A Cl interstitial ($\mathrm{Cl_{i}}$) in a-Nb$_{28.57}$O$_{71.43}$ (site-averaged, E$_{F}$ − E$_{VBM}$ = 0, Cl$_{2}$ molecules as the reservoir) was studied in r2SCAN meta-GGA (remark: the same calculation in HSE06 failed its lab check; a learned potential made the glass), where its defect formation energy E$_{f}$ in the +1 charge state equals -0.75 eV, its defect formation energy E$_{f}$ in the 0 charge state equals 0.89 eV and its defect formation energy E$_{f}$ in the -1 charge state equals 1.52 eV.
Within r2SCAN meta-GGA, a substitutional P impurity at the Si site ($\mathrm{P_{Si}}$) in a-Hf$_{16.67}$Si$_{16.67}$O$_{66.67}$ (site-averaged, E$_{F}$ at the VBM, relative to black P and elemental Si) (remark: the same calculation in HSE06 failed its lab check; a learned potential made the glass) is found to have a defect formation energy E$_{f}$ in the +1 charge state of -0.32 eV, a defect formation energy E$_{f}$ in the 0 charge state of 3.94 eV and a defect formation energy E$_{f}$ in the -1 charge state of 6.40 eV.
Within HSE06 hybrid DFT, interstitial H in amorphous InGaZnO4 (mean over sites, Fermi level at the valence band's top, against H2 molecules) (remark: this method failed its lab check; a learned potential made the glass) is found to have a defect formation energy E$_{f}$ in the +1 charge state of -3.11 eV and a defect formation energy E$_{f}$ in the -1 charge state of 3.90 eV.
B on Ga's site in amorphous Ga2O3 (mean over sites, Fermi level at the valence band's top, against α-rhombohedral B and α-Ga) was studied in r2SCAN meta-GGA (remark: the same calculation in HSE06 failed its lab check; a learned potential made the glass), where its defect formation energy E$_{f}$ in the +1 charge state equals -0.59 eV and its defect formation energy E$_{f}$ in the 0 charge state equals -0.44 eV.
Rh on Si's site in amorphous SiO2 (mean over sites, Fermi level at the valence band's top, against fcc Rh and Si) was studied in r2SCAN meta-GGA (remark: the same calculation in HSE06 failed its lab check; a learned potential made the glass), where its defect formation energy E$_{f}$ in the +1 charge state equals 8.43 eV, its defect formation energy E$_{f}$ in the 0 charge state equals 9.32 eV, its defect formation energy E$_{f}$ in the -1 charge state equals 12.22 eV and its defect formation energy E$_{f}$ in the -2 charge state equals 17.36 eV.
Within r2SCAN meta-GGA, a substitutional Cr impurity at the Hf site ($\mathrm{Cr_{Hf}}$) in a-Hf$_{33.33}$O$_{66.67}$ (site-averaged value, E$_{F}$ = E$_{v}$, elemental references Cr (A2, bcc) and Hf (A3, hcp)) (remark: the same calculation in HSE06 failed its lab check; a learned potential made the glass) is found to have a defect formation energy E$_{f}$ in the +2 charge state of 4.03 eV, a defect formation energy E$_{f}$ in the +1 charge state of 4.37 eV, a defect formation energy E$_{f}$ in the 0 charge state of 5.44 eV, a defect formation energy E$_{f}$ in the -1 charge state of 7.02 eV and a defect formation energy E$_{f}$ in the -2 charge state of 10.37 eV.
A H interstitial ($\mathrm{H_{i}}$) in a-Si$_{36.36}$N$_{18.18}$O$_{45.45}$ (site-averaged, E$_{F}$ − E$_{VBM}$ = 0, H$_{2}$ molecules as the reservoir) was studied in r2SCAN meta-GGA (remark: the same calculation in HSE06 failed its lab check in oxides; a learned potential made the glass), where its defect formation energy E$_{f}$ in the +1 charge state equals -1.60 eV, its defect formation energy E$_{f}$ in the 0 charge state equals 1.06 eV and its defect formation energy E$_{f}$ in the -1 charge state equals 2.91 eV.
A substitutional Ti impurity at the Ge site ($\mathrm{Ti_{Ge}}$) in a-Ge$_{33.33}$O$_{66.67}$ (site average, Fermi energy at the valence-band edge, reference phases ω-Ti and pure Ge) was studied in r2SCAN meta-GGA (remark: the same calculation in HSE06 failed its lab check; a learned potential made the glass; only 2 of 6 sites gave a value), where its defect formation energy E$_{f}$ in the -1 charge state equals 0.02 eV.
Within r2SCAN meta-GGA, a substitutional H impurity at the O site ($\mathrm{H_{O}}$) in a-Si$_{40}$N$_{40}$O$_{20}$ (site-averaged, electron reservoir at the VBM and atomic reservoirs of H$_{2}$ and O$_{2}$ molecules) (remark: the same calculation in HSE06 failed its lab check in oxides; a learned potential made the glass) is found to have a defect formation energy E$_{f}$ in the +1 charge state of 4.16 eV, a defect formation energy E$_{f}$ in the 0 charge state of 6.07 eV and a defect formation energy E$_{f}$ in the -1 charge state of 7.75 eV.
Within HSE06 hybrid DFT, a substitutional H impurity at the O site ($\mathrm{H_{O}}$) in a-Al$_{42.86}$N$_{14.29}$O$_{42.86}$ (site-averaged, electron reservoir at the VBM and atomic reservoirs of H$_{2}$ and O$_{2}$ molecules) (remark: this method failed its lab check in oxides; a learned potential made the glass) is found to have a defect formation energy E$_{f}$ in the +1 charge state of 2.42 eV, a defect formation energy E$_{f}$ in the 0 charge state of 6.43 eV and a defect formation energy E$_{f}$ in the -1 charge state of 9.70 eV.
Interstitial C in amorphous SrTiO3 (mean over sites, Fermi level at the valence band's top, against graphite) was studied in r2SCAN meta-GGA (remark: the same calculation in HSE06 failed its lab check; a learned potential made the glass), where its defect formation energy E$_{f}$ in the +4 charge state equals -5.75 eV, its defect formation energy E$_{f}$ in the +3 charge state equals -3.19 eV, its defect formation energy E$_{f}$ in the +2 charge state equals -1.90 eV, its defect formation energy E$_{f}$ in the +1 charge state equals 1.03 eV, its defect formation energy E$_{f}$ in the 0 charge state equals 3.59 eV and its defect formation energy E$_{f}$ in the -1 charge state equals 6.52 eV.
I on N's site in amorphous Si3N4 (mean over sites, Fermi level at the valence band's top, against solid I2 and N2 molecules) was studied in r2SCAN meta-GGA (remark: the same calculation in HSE06 failed its lab check in oxides; a learned potential made the glass; a lower structure may be missing), where its defect formation energy E$_{f}$ in the +2 charge state equals 4.84 eV, its defect formation energy E$_{f}$ in the +1 charge state equals 5.86 eV, its defect formation energy E$_{f}$ in the 0 charge state equals 6.50 eV and its defect formation energy E$_{f}$ in the -1 charge state equals 8.61 eV.
A neutral O-site vacancy ($\mathrm{V_{O}}$) in yttrium aluminum oxide Y$_{3}$Al$_{5}$O$_{12}$ (garnet, net charge 0) was studied in HSE06 hybrid DFT (remark: this method missed its lab check), where its formation energy with the chemical potential set to half the energy of a free O$_{2}$ molecule equals 6.65 eV.
A neutral O vacancy (on the site with bonds of La 2.73, La 2.73, La 2.73, La 2.73, La 2.73, La 2.73 Å) in La2O3 (hexagonal, charge 0) was studied in r2SCAN meta-GGA (remark: this method missed its lab check), where its formation energy with the chemical potential set to half the energy of a free O$_{2}$ molecule equals 6.60 eV.
Within r2SCAN meta-GGA, a Li interstitial ($\mathrm{Li_{i}}$) in a-In$_{40}$O$_{60}$ (average over sites, Fermi level at the valence band maximum, chemical potential of Li set to bcc metal) (remark: the same calculation in HSE06 failed its lab check; a learned potential made the glass) is found to have a defect formation energy E$_{f}$ in the +1 charge state of -4.03 eV.
Within r2SCAN meta-GGA, a neutral O-site vacancy ($\mathrm{V_{O}}$) (on the site with bonds of Zr 2.03, Hf 2.13, Zr 2.16 Å) in ordered Hf$_{0.5}$Zr$_{0.5}$O$_{2}$ (ordered ferroelectric, net charge 0) (remark: this method missed its lab check) is found to have a formation energy with the chemical potential set to half the energy of a free O$_{2}$ molecule of 6.69 eV.